## NbFe4Pt (F-43m)
r2SCAN + spin-orbit coupling results
niobium orbital moment m_orb for S ∥ a: -0.040 μB
iron orbital moment m_orb for S ∥ a: 0.060 μB
platinum orbital moment m_orb for S ∥ a: 0.091 μB

## Cs3NaOs2O9 (P63/mmc)
r2SCAN meta-GGA results
convex hull distance ΔE_hull: 0.0 meV/atom
cohesive energy Ec: 4.54 eV/atom
ρ: 6.14 g cm⁻³
ΔEf with SOC: -1.547 eV/atom

## 4H-barium rhodate (P63/mmc), (10-10) slab, top layer half a layer of Ba2O2, then 2 O
r2SCAN meta-GGA results
isotropic surface stress f (tensile positive): 0.3 N/m

## CuMg2Nb2O8 (C2/c)
r2SCAN meta-GGA results
convex hull distance ΔE_hull: 61 meV/atom
cohesive energy Ec: 5.89 eV/atom
ρ: 4.92 g cm⁻³

## ScWN3 (R3c), lattice fixed to that of YWN3
PET-OMat-S (machine-learned potential) results
elastic constant C11: 264.5 GPa
elastic constant C12: 101.7 GPa
elastic constant C13: 55.93 GPa
elastic constant C33: 185.3 GPa
elastic constant C44: -30.43 GPa

## Ni4AuS8 (F-43m)
r2SCAN meta-GGA results
ε2^inter(3 eV): 12
ε2^inter(5 eV): 3.4

## Na2Sn(BO3)2 (R-3)
r2SCAN meta-GGA results
effective mass of holes in the a–b plane: 3.6 m0
effective mass of holes in the c direction: 14 m0

## Nd(0001)/RuSi(110) stack
r2SCAN+rVV10 results
shortest interatomic distance across the interface: 2.74 Å
interface dipole (ID): -1.87 eV

## Ti5PtZn2 (I4/mmm)
r2SCAN meta-GGA results
Fermi-level density of states g(EF) in the presence of SOC: 0.85 per eV per atom
cohesive energy Ec including the spin-orbit interaction: 4.30 eV/atom

## Na2Pb2US6 (C2/m)
r2SCAN+rVV10 results
b-axis hole effective mass: 0.54 m0
effective hole mass along a direction tilted 9° from the normal to the b–c plane: 0.74 m0
effective mass of holes at 9° to the c-axis: 5.2 m0

## Hf2Zn2In (P4/mbm)
r2SCAN meta-GGA results
CIELAB lightness L*: 77
CIELAB red-green coordinate a*: 1
b* value: -1
chroma C*: 2

## Rb2CaIrO6 (Fm-3m)
r2SCAN meta-GGA results
cell volume per atom: 14.8 Å³/atom